Computed values

SnGe3S4 (space group Pm) by HSE06 + spin-orbit coupling -> undoped conductivity over relaxation time (best conducting, 900 K) 0.0016 ×10¹⁸ per Ω m s, undoped conductivity over relaxation time (second, 900 K) 0.0012 ×10¹⁸ per Ω m s, undoped conductivity over relaxation time (third, 900 K) 0.0012 ×10¹⁸ per Ω m s
Cu3PS4 (space group I-42m) by r2SCAN + spin-orbit coupling (remark: The undoped crystal's own electrons and holes change the coefficient by 10 μV/K or more up to 10¹⁸ per cm³ at 900 K, and the second set's often at heavier doping and lower temperature too. Those values hang on the gap, and on giving electrons and holes the same relaxation time. r2SCAN usually makes a gap too narrow. HSE06 gives these bands a gap of 2.11 eV) -> undoped conductivity over relaxation time (600 K) 6.5e-05 ×10¹⁸ per Ω m s, undoped conductivity over relaxation time (900 K) 0.0075 ×10¹⁸ per Ω m s
CaAlSiH (space group P3m1) by HSE06 + spin-orbit coupling -> undoped conductivity over relaxation time (a, 600 K) 0.0018 ×10¹⁸ per Ω m s, undoped conductivity over relaxation time (a, 900 K) 0.058 ×10¹⁸ per Ω m s, undoped conductivity over relaxation time (c, 600 K) 0.00068 ×10¹⁸ per Ω m s, undoped conductivity over relaxation time (c, 900 K) 0.020 ×10¹⁸ per Ω m s
Cd2GeSiAs4 (space group I-4) by HSE06 + spin-orbit coupling -> undoped conductivity over relaxation time (600 K) 0.00013 ×10¹⁸ per Ω m s, undoped conductivity over relaxation time (900 K) 0.0069 ×10¹⁸ per Ω m s
Ca3SiO (space group Pnma) by HSE06 + spin-orbit coupling -> undoped conductivity over relaxation time (c, 300 K) 8.7e-06 ×10¹⁸ per Ω m s, undoped conductivity over relaxation time (c, 600 K) 0.013 ×10¹⁸ per Ω m s, undoped conductivity over relaxation time (c, 900 K) 0.18 ×10¹⁸ per Ω m s
Ba4YCuW2O12 (space group P4/mmm) by HSE06 + spin-orbit coupling -> undoped conductivity over relaxation time (a, 900 K) 0.0049 ×10¹⁸ per Ω m s, undoped conductivity over relaxation time (c, 900 K) 0.00060 ×10¹⁸ per Ω m s
CuAu-ordered CuInS2 by HSE06 + spin-orbit coupling -> undoped conductivity over relaxation time (a, 600 K) 9.4e-05 ×10¹⁸ per Ω m s, undoped conductivity over relaxation time (a, 900 K) 0.0068 ×10¹⁸ per Ω m s, undoped conductivity over relaxation time (c, 600 K) 0.00010 ×10¹⁸ per Ω m s, undoped conductivity over relaxation time (c, 900 K) 0.0071 ×10¹⁸ per Ω m s
Ga2Te2Se (space group Cc) by HSE06 + spin-orbit coupling -> undoped conductivity over relaxation time (best conducting, 900 K) 0.00016 ×10¹⁸ per Ω m s, undoped conductivity over relaxation time (second, 900 K) 0.00014 ×10¹⁸ per Ω m s, undoped conductivity over relaxation time (third, 900 K) 8.2e-05 ×10¹⁸ per Ω m s